DFT (r2SCAN) gives Ni2Pd3Pt5 in P4/mmm a unit cell volume of 143.3 Å³ and a number of formula units Z of 1.
DFT-PBEsol predicts that orthorhombic TiHf₂TaSi₄ in Pmmm, #47 has a cell volume (Z = 1) of 127.2 Å³.
DFT (r2SCAN) predicts that triclinic Cs₃Mg₃Br₅Cl₄ in P1̄, #2 has a volume of the conventional unit cell of 452.7 Å³, a number of atoms in the cell of 15 and a volume per atom of 30.18 Å³.
DFT (r2SCAN) gives tetragonal SrPdAl₃ in I4mm, #107 a unit cell volume of 208.9 Å³ and a number of atoms in the cell of 10.
DFT (r2SCAN) predicts that orthorhombic Cs₂Cu₃Se₄ in Fmmm, #69 has a conventional cell volume of 1051 Å³ and a number of atoms in the cell of 36.
DFT (r2SCAN) predicts that KUTaO6 in Cmme has a cell volume of 768.2 Å³, a number of formula units Z of 4 and a volume per atom of 21.34 Å³.
r2SCAN+rVV10 predicts that monoclinic Na₃YBr₆ in C2/m, #12 has a unit cell volume of 599.6 Å³ and a number of formula units Z of 2.
DFT (r2SCAN) gives tetragonal Sc₃Rh₄Al in P4/nmm, #129 a volume of the conventional unit cell of 250.4 Å³ and a number of atoms in the cell of 16.
DFT (r2SCAN) gives cubic Mn₃GaC in Pm3̄m, #221 a unit cell volume of 62.95 Å³, a number of atoms in the cell of 5 and a volume per atom of 12.59 Å³.
WC gives K2MgSiTe4 in I-4 a unit cell volume (Z = 2) of 565.8 Å³ and a volume per atom of 35.36 Å³.
DFT-PBEsol predicts that tetragonal BaMgSi₃ in I4̄m2, #119 has a unit cell volume of 216.0 Å³, a number of formula units Z of 2 and a volume per atom of 21.60 Å³.
PW91 predicts that monoclinic Sb₂ScAlO₆ in C2/m, #12 has a cell volume of 256.2 Å³ and a number of formula units Z of 2.